PET-OMat-S (machine-learned potential) gives tetragonal Mo$_{5}$Si$_{3}$ a unit cell volume (32 atoms) of 460.6 Å³.
PET-MAD-S 1.6 (machine-learned potential) gives CdCu$_{4}$S$_{5}$ (R3m, no. 160) a unit cell volume (hexagonal axes, Z = 3) of 559.0 Å³.
r2SCAN+rVV10 predicts that CsSc$_{6}$Sb$_{2}$Te$_{7}$ (P$\bar{3}$1m, no. 162) has a unit cell volume of 560.8 Å³ and a number of atoms in the cell of 16.
PET-OMat-S (machine-learned potential) gives Ta$_{3}$Nb$_{2}$WC$_{6}$ (P3m1, no. 156) a unit cell volume (Z = 1) of 134.0 Å³.
r2SCAN gives Ag$_{2}$NaAsSe$_{4}$ (I$\bar{4}$, no. 82) a unit cell volume (16 atoms) of 438.8 Å³.
revTPSS gives wurtzite InN (P63mc) a unit cell volume of 63.55 Å³, a number of atoms in the cell of 4 and a volume per atom of 15.89 Å³.
HSE06 gives In$_{2}$BBi$_{3}$ (Cm, no. 8) a unit cell volume (12 atoms) of 313.3 Å³.
MACE-MPA-0 (machine-learned potential) predicts that NaGdGa$_{6}$ (P4/mmm, no. 123) has a unit cell volume (8 atoms) of 156.9 Å³ and a volume per atom of 19.62 Å³.
PBEsol gives Gd$_{2}$CuO$_{4}$ (I4/mmm, no. 139) a unit cell volume of 175.4 Å³ and a number of formula units Z of 2.
PBEsol gives fcc Ag a unit cell volume of 66.53 Å³ and a number of atoms in the cell of 4.
M06-SX gives Cd3SSe2 (P3m1) a unit cell volume of 165.0 Å³ and a number of atoms in the cell of 6.
r2SCAN predicts that MgAgAl (Cmcm) has a unit cell volume of 432.5 Å³ and a number of formula units Z of 8.
AM05 gives apatite Ca$_{5}$(PO$_{4}$)$_{3}$F a unit cell volume (42 atoms) of 523.7 Å³.
r2SCAN-L predicts that TiTa4Mn5 (P4/mmm) has a unit cell volume (10 atoms) of 140.4 Å³.
MACE-MPA-0 (machine-learned potential) gives Pt$_{5}$Zn$_{3}$ (R$\bar{3}$m, no. 166) a unit cell volume (hexagonal axes, 24 atoms) of 359.5 Å³.
PBEsol predicts that V$_{3}$Zn$_{4}$ (P6/mmm, no. 191) has a unit cell volume of 97.26 Å³ and a number of formula units Z of 1.
PET-OMAD-S (machine-learned potential) predicts that BeZnSe$_{2}$ (I$\bar{4}$2d, no. 122) has a unit cell volume of 310.6 Å³ and a number of atoms in the cell of 16.
r2SCAN predicts that La$_{2}$Au$_{6}$Si$_{3}$ (P$\bar{6}$2m, no. 189) has a unit cell volume of 226.2 Å³ and a number of atoms in the cell of 11.
LDA gives Sr$_{2}$Ge (Fm$\bar{3}$m, no. 225) a unit cell volume (12 atoms) of 415.8 Å³.
r2SCAN gives LaScZn$_{2}$ (P4/mmm, no. 123) a unit cell volume (Z = 1) of 88.49 Å³.
WC predicts that Pb$_{2}$ZrTaO$_{6}$ (P4/mmm, no. 123) has a unit cell volume of 138.1 Å³, a number of atoms in the cell of 10 and a volume per atom of 13.81 Å³.
PBEsol predicts that Ti4PAsSb2 (P2/m) has a unit cell volume (8 atoms) of 146.2 Å³ and a volume per atom of 18.28 Å³.
r2SCAN gives LiLa$_{2}$NiO$_{5}$ (Cmcm, no. 63) a unit cell volume (Z = 4) of 437.8 Å³ and a volume per atom of 12.16 Å³.
PET-OMAD-S (machine-learned potential) gives BaAg2GaGe (P4/nmm) a unit cell volume of 223.3 Å³ and a number of formula units Z of 2.
r2SCAN predicts that TaNb$_{2}$O$_{6}$ (P4$_{2}$/mnm, no. 136) has a unit cell volume of 213.8 Å³, a number of formula units Z of 2 and a volume per atom of 11.88 Å³.
r2SCAN gives Pb$_{3}$SiO$_{5}$ (I4/mcm, no. 140) a unit cell volume of 536.2 Å³ and a number of formula units Z of 4.
PBE gives Hg$_{2}$Ga (P$\bar{6}$2m, no. 189) a unit cell volume (9 atoms) of 221.6 Å³ and a volume per atom of 24.62 Å³.
PBE gives Zn$_{6}$S$_{2}$Se$_{3}$Te (P3m1, no. 156) a unit cell volume of 283.0 Å³ and a number of formula units Z of 1.
LDA predicts that MgCd$_{3}$S$_{2}$Se$_{2}$ (Fmm2, no. 42) has a unit cell volume of 814.7 Å³ and a number of formula units Z of 4.
LDA gives Pb$_{2}$MgSn$_{2}$S$_{5}$ (R$\bar{3}$m, no. 166) a unit cell volume (hexagonal axes, Z = 3) of 679.5 Å³.
SevenNet-0 (machine-learned potential) predicts that V2Se5 (I4/mmm) has a unit cell volume (14 atoms) of 516.2 Å³.
r2SCAN+rVV10 gives C10H8N2S2 (P21/c) a unit cell volume of 459.5 Å³ and a number of atoms in the cell of 44.